Computed values

At the HISS level, La2Au2AlInGa4 [Pmm2] (m/n superlattice, m = 2, n = 2) shows a theoretical band gap of 0.00 eV.

According to hybrid DFT (HSE06), Tl2MgSiS4 [I-42m] has a theoretical band gap of 1.44 eV.